First-principles data

compound & symmetry & method & remark & result \\
\hline
SrGe5Te6 & C2/m & PET-OMat-S (machine-learned potential) & - & volume of the conventional unit cell (Z = 2) 711.1 Å³ \\
tetragonal perovskite barium metatitanate & - & rigid-ion Morse (force field) & doubtful & unit cell volume 64.13 Å³; number of formula units Z 1 \\